Computed values

When Cl$_{7}$Cu$_{2}$K$_{2}$ (P-1, no. 2) is calculated with hybrid DFT (HSE06), the highest Cu on-site moment magnitude within atom-centered spheres is 0.43 μB.

We ran r2SCAN+rVV10 on Sb$_{5}$Sc$_{6}$Te (C2/m, no. 12) and found that its absorptive part of the interband relative permittivity at 3 eV is 13 and its absorptive part of the interband relative permittivity at 5 eV is 7.0.

We ran DFT (r2SCAN) on La$_{3}$Pt$_{2}$ (R-3, no. 148) and found that its shear elastic modulus is 12.4 GPa, its elastic modulus is 34.9 GPa, its Poisson's ratio σ is 0.41, its crystallographic density D$_{x}$ is 9.59 g/cc, its incompressibility K is 63.7 GPa and its universal anisotropy is 0.24.

We ran DFT (r2SCAN) on L12 Rh$_{3}$Th and found that its mean ε2 over 800–2500 nm (interband only, no Drude term) is 37.

We ran r2SCAN with HSE06 band edges on Zr2Si on Ge(001) and found that its n-type Schottky barrier is 0.497 eV and its p-type Schottky barrier is 0.156 eV.

When AsBeNi (F-43m, no. 216) is calculated with DFT (r2SCAN), the B$_{0}$ is 146 GPa.

When holes in CaGa$_{2}$Mg$_{2}$N$_{4}$ (Cm, no. 8) is calculated with r2SCAN + spin-orbit coupling, the Seebeck coefficient S at T = 900 K and doping concentration 1e+18 cm⁻³ is 847 μV K⁻¹, the Seebeck coefficient S at T = 900 K and doping concentration 1e+19 cm⁻³ is 649 μV K⁻¹, the Seebeck coefficient S at T = 900 K and doping concentration 1e+20 cm⁻³ is 451 μV K⁻¹ and the Seebeck coefficient S at T = 900 K and doping concentration 1e+21 cm⁻³ is 254 μV K⁻¹.

When Cu$_{2}$PrSi$_{2}$ (I4/mmm, no. 139) is calculated with DFT (r2SCAN), the crystallographic density D$_{x}$ is 6.49 g/cc, the E$_{compound}$ − E$_{competing}$ phases is -71 meV per atom and the DOS at the Fermi level is 0.24 per eV per atom.

When GaTiV$_{2}$ (Cmcm, no. 63) is calculated with DFT (PBEsol), the crystallographic density D$_{x}$ is 6.33 g/cc, the E$_{compound}$ − E$_{competing}$ phases is 44 meV per atom and the DOS at the Fermi level is 1.05 per eV per atom.

When La3ZnGe3 (Imm2) is calculated with DFT (r2SCAN), the shear elastic modulus is 44.8 GPa, the elastic modulus is 110 GPa, the Poisson's ratio σ is 0.23, the crystallographic density D$_{x}$ is 6.52 g/cc, the incompressibility K is 68.3 GPa and the universal anisotropy is 0.28.

When F$_{7}$SrTa (P2$_{1}$/m, no. 11) is calculated with DFT (r2SCAN), the mean phonon frequency ⟨ω⟩ for Sr atoms is 128 cm-1, the mean phonon frequency ⟨ω⟩ for Ta atoms is 199 cm-1 and the mean phonon frequency ⟨ω⟩ for F atoms is 324 cm-1.

When CaN$_{2}$OW (110) (Pmc2$_{1}$, no. 26) (terminated by O over N, from the bulk band edges) is calculated with hybrid DFT (HSE06), the conduction band minimum below the vacuum level is 3.99 eV.

When GaLa$_{2}$NiO$_{6}$ (R-3, no. 148) is calculated with DFT (PBEsol), the lowest q = 0 optical phonon frequency ν$_{opt}$ (minus sign if imaginary) is 35.27 cm-1.

We ran QSGW on GaAlPAs (P3m1) (+1.5% biaxial strain in the (0001) plane) and found that its calculated E$_{g}$ is 2.25 eV.

We ran r2SCAN+U on the (01-12) surface of CaMn(CO3)2 (R-3) (ending in half a plane of O over half a plane of C2O2, half a plane of O and CaMn) and found that its calculated surface electronic gap is 4.46 eV.

When AuNScY2 (P4/mmm) is calculated with DFT (r2SCAN), the Drude plasma frequency is 2.71 eV, the RMS Fermi velocity is 3.49 ×10⁵ m/s, the electrical resistivity times electron MFP is 26.7 ×10⁻¹⁶ Ω m², the minimum plasma frequency is 1.83 eV, the largest principal plasma frequency is 3.92 eV and the best-axis ρλ is 14.3 ×10⁻¹⁶ Ω m².

We ran DFT (r2SCAN) on AgAu$_{2}$Cu$_{2}$ (P4/mbm, no. 127) and found that its Cu 3d orbital occupancy per atom is 9.8, its occupied Cu 3d band centre relative to E$_{F}$ is -2.50 eV, its Ag 4d orbital occupancy per atom is 9.9, its occupied Ag 4d band centre relative to E$_{F}$ is -4.49 eV, its Au 5d orbital occupancy per atom is 9.8 and its occupied Au 5d band centre relative to E$_{F}$ is -4.72 eV.

When GeHfRh (Pnma, no. 62) is calculated with DFT (r2SCAN), the principal component of the electric field gradient at the germanium site is -0.76 ×10²¹ V/m², the asymmetry parameter of the electric field gradient at Ge is 0.91, the Ge NQCC (absolute value) is 3.59 MHz and the maximum germanium nuclear quadrupole resonance (NQR) frequency is 0.557 MHz.

We ran r2SCAN+rVV10 on Br$_{6}$SnU (P-1, no. 2) and found that its convex hull distance ΔE$_{hull}$ is 17 meV per atom, its cohesion energy is 3.60 eV/atom, its crystallographic density D$_{x}$ is 4.79 g/cc and its formation energy per atom including spin-orbit coupling is -1.297 eV/atom.

We ran DFT (r2SCAN) on RbMgCuTe2 (I-4m2) (+2% uniaxial strain along [110]) and found that its m$_{e}$* is 0.20 m_e.

We ran sX-LDA on CdMg$_{3}$S$_{3}$Se (R3m, no. 160) and found that its calculated smallest direct gap is 2.759 eV.

We ran DFT (r2SCAN) on BaCuIn$_{4}$ (Cmcm, no. 63) and found that its shear elastic modulus is 26.0 GPa, its elastic modulus is 65.7 GPa, its Poisson's ratio σ is 0.26, its crystallographic density D$_{x}$ is 7.11 g/cc, its incompressibility K is 46.0 GPa and its universal anisotropy is 0.33.

When thortveitite-type scandium pyrogermanate (biaxially strained by +1.5% in the (100) plane, cell otherwise fixed) is calculated with MACE-MPA-0+D3(BJ) (machine-learned potential), the lowest q = 0 optical phonon frequency ν$_{opt}$ (minus sign if imaginary) is -32.43 cm-1.

We ran hybrid DFT (HSE06) on CoHf$_{5}$Zn$_{4}$ (110) (P4/mmm, no. 123) (9.1 Å thin film) and found that its WF is 4.32 eV.

We ran DFT (PBEsol) on PdTa$_{2}$ (I4/mcm, no. 140) and found that its intrinsic resistivity at 300 K is 76.9 uOhm cm.

We ran r2SCAN+U+rVV10 shifted to the HSE06 gap on Br$_{6}$CsMo (C2/c, no. 15) and found that its index of refraction at 14° to the a-axis for a wavelength of 589 nm is 1.20, its n (E ∥ b, λ = 589 nm) is 1.40 and its principal refractive index at 589 nm (axis inclined 25° to c) is 2.10.

We ran DFT (r2SCAN) on K3TcO2(CN)4 (P-1) and found that its elastic tensor component C$_{24}$ is -5.8 GPa, its elastic tensor component C$_{25}$ is 4.4 GPa, its elastic tensor component C$_{26}$ is 3.9 GPa, its elastic tensor component C$_{34}$ is -4.3 GPa, its elastic tensor component C$_{35}$ is 1.2 GPa and its elastic tensor component C$_{36}$ is 0.1 GPa.

We ran DFT (r2SCAN) on tricopper silicide (Cmmm, no. 65) and found that its median phonon energy weighted by contribution to the resistivity at 77 K is 13 meV.

We ran PET-OMat-S (machine-learned potential) on Cu$_{8}$Ru (I4/mmm, no. 139) and found that its average volume per atom is 12.1 Å^3/atom.

When yttrium oxytungstate (P2/c, no. 13) is calculated with DFT (r2SCAN), the square root of the per-axis mean-square displacement (MSD) of Y at 298 K is 0.065 Å, the square root of the per-axis mean-square displacement (MSD) of W at 298 K is 0.054 Å and the square root of the per-axis mean-square displacement (MSD) of O at 298 K is 0.077 Å.

When AlCuNiZr (P6$_{3}$mc, no. 186) is calculated with DFT (PBEsol), the average volume per atom is 14.6 Å^3/atom.

We ran DFT (r2SCAN) on Na2LiCa6N3Se3 (C2/m) (+1.5% biaxial strain in the (100) plane) and found that its a-axis length is 10.96 Å, its lattice parameter b is 6.848 Å, its c-axis length is 8.154 Å, its crystallographic density D$_{x}$ is 3.117 g/cc, its average nearest-neighbor distance is 2.431 Å and its shortest Na nearest-neighbour distance is 2.286 Å.